First-principles data

compound & space group & method & result \\
\hline
W₄Ta₃ReSn₄ & Amm2 & HSE06 & volume of the conventional unit cell 462.4 Å³; number of formula units Z 2 \\
Ca2Ir3Pb & R-3m & MACE-MPA-0 (machine-learned potential) & volume of the conventional unit cell (hexagonal axes) 360.5 Å³; number of atoms in the cell 18 \\